Computed values

InGaSe2 (space group R3m) | PBE+D3(BJ) | volume of the conventional unit cell (hexagonal axes): 320.5 Å³ | number of atoms in the cell: 12
V2O5 (vanadium(V) oxide) (space group Cmmm, #65) | DFT (PBE) | volume of the conventional unit cell: 163.2 Å³ | number of formula units Z: 2 | volume per atom: 11.65 Å³
NiAl2 (space group I4/mmm, #139) | EAM (force field) | volume of the conventional unit cell (12 atoms): 179.0 Å³
W3MoO12 (space group Pmm2) | PET-MAD-S 1.6 (machine-learned potential) | volume of the conventional unit cell: 223.5 Å³ | number of formula units Z: 1
ordered BeTe0.25S0.75 (space group I-42m, #121) | r2SCAN+rVV10 | volume of the conventional unit cell (16 atoms): 258.4 Å³
W2CoNi (space group Pmmm, #47) | MACE-MPA-0 (machine-learned potential) | volume of the conventional unit cell: 52.96 Å³ | number of formula units Z: 1 | volume per atom: 13.24 Å³
Ti5In2Sb (space group I4/mmm, #139) | DFT (r2SCAN) | volume of the conventional unit cell (Z = 2): 292.8 Å³
SrHOF (space group P6_3mc, #186) | hybrid DFT (HSE06) | volume of the conventional unit cell: 109.9 Å³ | number of formula units Z: 2 | volume per atom: 13.74 Å³
cristobalite-like boron phosphate | WC | volume of the conventional unit cell: 128.8 Å³ | number of formula units Z: 2
Al3AuO6 (space group P-1) | DFT (r2SCAN) | volume of the conventional unit cell (10 atoms): 100.5 Å³
Al2AsSb (space group R3m) | DFT (PBEsol) | volume of the conventional unit cell (hexagonal axes): 312.5 Å³ | number of formula units Z: 3 | volume per atom: 26.04 Å³
Ra3Mo2O5N2 (space group I4/mmm, #139) | DFT (r2SCAN) | volume of the conventional unit cell: 385.4 Å³ | number of atoms in the cell: 24 | volume per atom: 16.06 Å³